First-principles data

PtBi$_{3}$Te (space group #11) was studied in r2SCAN+rVV10, where its reflectance trough wavelength equals 510 nm and its R at the reflectance dip equals 58 %. Within DFT-r2SCAN, ScRhZn11 (space group C2/m) is found to have a reflectance trough wavelength of 470 nm and a R at the reflectance dip of 53 %. Cs$_{2}$HgBr (space group #63) was studied in r2SCAN+rVV10, where its reflectance trough wavelength equals 500 nm and its R at the reflectance dip equals 5 %. Mg2TiZn3 (space group P4/mmm) was studied in DFT-r2SCAN, where its reflectance trough wavelength equals 470 nm and its R at the reflectance dip equals 56 %. Mg3PtIn3Ge2 (space group P-62m) was studied in DFT-r2SCAN, where its reflectance trough wavelength equals 530 nm and its R at the reflectance dip equals 59 %. Within r2SCAN+rVV10, Ba$_{8}$RhPt$_{3}$ (space group #166) is found to have a reflectance trough wavelength of 420 nm and a R at the reflectance dip of 26 %. Within DFT-r2SCAN, Sc$_{4}$Ru$_{2}$RhIn (space group #166) is found to have a reflectance trough wavelength of 470 nm and a R at the reflectance dip of 38 %. Sc$_{3}$P$_{2}$ (space group #62) was studied in DFT-r2SCAN, where its reflectance trough wavelength equals 580 nm and its R at the reflectance dip equals 28 %. tetragonal B₂Co₂Pr (space group I4/mmm, No. 139) was studied in DFT-r2SCAN, where its reflectance trough wavelength equals 400 nm and its R at the reflectance dip equals 34 %. YZnAl$_{3}$ (space group #107) was studied in DFT-r2SCAN, where its reflectance trough wavelength equals 440 nm and its R at the reflectance dip equals 57 %. Within DFT-r2SCAN, LiCu$_{2}$Se$_{2}$ (space group #164) is found to have a reflectance trough wavelength of 650 nm and a R at the reflectance dip of 7 %. Within DFT-r2SCAN, ScRuGe (space group P-62m) is found to have a reflectance trough wavelength of 540 nm and a R at the reflectance dip of 45 %.